Computed values

Within DFT-PBEsol, B1 NpTe is found to have a lattice constant a of 6.082 Å, a density of 10.77 g/cm³ and a mean distance to the nearest neighbour of 3.041 Å. In the lab, NpTe (Fm-3m) shows a = 6.204 Å (NaCl type, 298 K).
Within DFT-r2SCAN, tetragonal Nb2WRh in #123 is found to have a field gradient Vzz (Rh) of -7.93 ×10²¹ V/m² and a field gradient's asymmetry (Rh) of 0.00.
Within DFT-r2SCAN, monoclinic TiCrB in #12 is found to have a unscreened plasma energy of free electrons of 3.76 eV, a least unscreened plasma energy over polarisations of 3.47 eV, a lowest plasmon of 21.93 eV, a sunlight absorbed by an opaque piece of 44 %, a daylight through a 10 nm film of 18 % and a width of hyperbolic range of 0.00 eV.
Within HSE06+D3, triclinic C16H12N8Se2 in #2 (3 GPa) is found to have a longest distance from H to its first shell of neighbours of 1.082 Å and a change in volume of -14.48 %.
Within r2SCAN+U, triclinic CuNiP2O7 in #2 is found to have an electron mass (at 12° from a) of 12 m_e and an electron mass (at 7° from the normal to the ac plane) of 22 m_e.
Within DFT-r2SCAN, monoclinic LiBa2B5O10 in #11 (T/K = 600) is found to have a frequency below which heat is carried (50%) of 64 cm-1 and a frequency below which heat is carried (90%) of 702 cm-1.
Within r2SCAN+rVV10, tetragonal K5Te3 in #87 is found to have an electron mass (along c) of 0.079 m_e.
triclinic CdV2O2F8 in #2 was studied in r2SCAN+rVV10, where its energy above hull equals 0.0 meV/atom, its cohesive energy equals 4.68 eV/atom and its density equals 4.06 g/cm³.
Within DFT-HSE06, Li3Ag5F8 in R-3m is found to have a computed least direct gap of 1.39 eV, a computed band gap with spin-orbit coupling of 1.34 eV and a computed least direct gap with spin-orbit coupling of 1.34 eV.
triclinic ordered Mg0.5Cd0.5S in #1 was studied in r2SCAN shifted to the HSE06 gap, where its onset of direct absorption at 1 per μm equals 2.99 eV, its computed onset above band gap equals 0.06 eV, its onset of direct absorption at 10 per μm equals 4.07 eV, its direct absorption at 589 nm equals 0.00 per μm and its efficiency of an ideal solar cell 0.5 μm thick by direct absorption equals 4.6 %.
α-Cu3V2O8 in #2 was studied in HLE16, where its largest spin moment on one atom equals 0.489 μB.
orthorhombic Li5NIBr in #44 was studied in DFT-r2SCAN, where its electrons per atom (filled shells, N 2p) equals 5.0, its band centre from the valence band top (filled shells, N 2p) equals -0.24 eV, its electrons per atom (filled shells, I 5p) equals 5.6, its band centre from the valence band top (filled shells, I 5p) equals -3.15 eV, its electrons per atom (filled shells, Br 4p) equals 5.7 and its band centre from the valence band top (filled shells, Br 4p) equals -3.59 eV.